crystal; symmetry; case; functional; remark; result
Pt2Cu2Ga; I4/mmm; -; r2SCAN meta-GGA; -; "density 14.47 g/cm³; energy above competing phases 69 meV/atom; cohesive energy 4.76 eV/atom; states at Fermi level 0.209 per eV per atom"
Ga2BP3; Imm2; (001) biaxial strain, ε = +1.5%; DFT (PBEsol); doubtful; static dielectric constant 12.4
Sn2BaSb2; P-3m1; -; DFT-LDA; -; volume 33.4 Å³/atom
ScSbO3; R-3; -; r2SCAN+D4; -; static dielectric constant 10.1
CdLu2Se4; Fd-3m; (110) biaxial strain, ε = +0.5%; DFT (PBEsol); -; "hole mass (harmonic mean over directions) 0.278 m_e; energy relative to the unstrained cell 0.318 meV/atom; mean in-plane stress, positive in tension 0.458 GPa"
MoTiN; I41md; -; PET-OMat-S (machine-learned potential); -; volume 12.4 Å³/atom
Sn2SiGeO8; Immm; -; DFT-LDA; -; calculated band gap 1.77 eV
rock salt sodium chloride; Fm-3m; uniaxially strained by +0.8% along [110]; PBE+D3(BJ); -; "energy relative to the unstrained cell 0.162 meV/atom; uniaxial stress, positive in tension 0.291 GPa"